Simulation summary

We ran r2SCAN+rVV10 on the (100) surface of cubic MoSeBr (F$\bar{4}$3m) and found that its depth of the valence band maximum below the vacuum level in semilocal DFT is 5.16 eV and its surface electron affinity χ from a semilocal functional is 4.06 eV.